orthorhombic Mg3RhCu (space group Cmcm) was studied in DFT (r2SCAN), where its width of hyperbolic range equals 0.00 eV and its mean interband ε2 from 800 to 2500 nm equals 32.
Mg3RhPd2 (space group P4/mmm) was studied in DFT (r2SCAN), where its width of hyperbolic range equals 0.00 eV and its mean interband ε2 from 800 to 2500 nm equals 34.
orthorhombic CuAgSn (space group Immm) was studied in DFT (r2SCAN), where its width of hyperbolic range equals 0.00 eV and its mean interband ε2 from 800 to 2500 nm equals 56.
rhombohedral LaMg2Ni9 (space group R-3m) was studied in DFT (r2SCAN), where its width of hyperbolic range equals 0.00 eV and its mean interband ε2 from 800 to 2500 nm equals 55.
Within DFT (r2SCAN), rhombohedral Ca2Pd3Cu (space group R-3m) is found to have a width of hyperbolic range of 0.00 eV and a mean interband ε2 from 800 to 2500 nm of 30.
Within r2SCAN+rVV10, rhombohedral Sn2BiSb (space group R-3m) is found to have a width of hyperbolic range of 0.00 eV and a mean interband ε2 from 800 to 2500 nm of 62.
WMo2Fe (space group Cmmm) was studied in DFT (r2SCAN), where its width of hyperbolic range equals 0.00 eV and its mean interband ε2 from 800 to 2500 nm equals 54.
Within DFT (r2SCAN), Sr3Ag2In4 (space group C2/m) is found to have a width of hyperbolic range of 0.00 eV and a mean interband ε2 from 800 to 2500 nm of 26.
orthorhombic Rh2InGe (space group Pmmn) was studied in DFT (r2SCAN), where its width of hyperbolic range equals 0.00 eV and its mean interband ε2 from 800 to 2500 nm equals 30.
monoclinic Pd6Pt2Al (space group C2/m) was studied in DFT (r2SCAN), where its width of hyperbolic range equals 0.00 eV and its mean interband ε2 from 800 to 2500 nm equals 50.
Within DFT (r2SCAN), tetragonal Ca2MgPd5Ga2 (space group P4/mbm) is found to have a width of hyperbolic range of 0.00 eV and a mean interband ε2 from 800 to 2500 nm of 38.
monoclinic Ta8Nb3 (space group C2/m) was studied in DFT (r2SCAN), where its width of hyperbolic range equals 0.00 eV and its mean interband ε2 from 800 to 2500 nm equals 11.